Calculated properties

Within DFT-PBEsol, orthorhombic BaCr3O4 in Cmmm (remark: not the ground state) is found to have a volume of the conventional unit cell of 244.0 Å³ and a number of formula units Z of 2. Within DFT-PBE, TaVO5 in I4mm is found to have a cell volume (14 atoms) of 243.2 Å³. Within DFT-r2SCAN, trigonal Rb2Tl2V2O7 in P-3m1 is found to have a unit cell volume of 243.9 Å³ and a number of formula units Z of 1. L21 ScNi2Sn was studied in DFT-PBEsol, where its conventional cell volume (Z = 4) equals 235.4 Å³. monoclinic Ce2CuAuO2S2 in P21/m was studied in SevenNet-l3i5 (machine-learned potential), where its cell volume equals 279.7 Å³ and its number of formula units Z equals 2. BaAgF6 in C2/m was studied in PET-MAD-S 1.6 (machine-learned potential), where its conventional cell volume (Z = 2) equals 237.2 Å³. La2PdNiBi2 in P-6m2 was studied in TM, where its unit cell volume equals 150.6 Å³ and its number of formula units Z equals 1. L12 NbZn3 was studied in DFT-r2SCAN, where its cell volume equals 59.36 Å³ and its number of atoms in the cell equals 4. Within DFT-PBEsol, VTi2C2 in P63/mmc is found to have a conventional cell volume of 114.3 Å³ and a number of atoms in the cell of 10. Within DFT-PBEsol, monoclinic Sn3SSe2 in C2/m is found to have a unit cell volume of 304.9 Å³ and a number of atoms in the cell of 12. orthorhombic TiMoRu2 in Cmcm was studied in DFT-r2SCAN, where its unit-cell volume equals 232.6 Å³ and its number of formula units Z equals 4. Within DFT-PBEsol, B20 CoSi is found to have a unit cell volume (Z = 4) of 84.52 Å³.